Simulation summary

- Ca4MgSi2N6 [Fddd, no. 70], lithium incorporated on the calcium sublattice, Wyckoff site 16g, x = 0.12, y = 0.12, z = 0.47: r2SCAN with HSE06 band edges (remark: further charges may be stable) acceptor ionization energy (1−/0) 0.44 eV, acceptor level (1−/0) below E_c 3.20 eV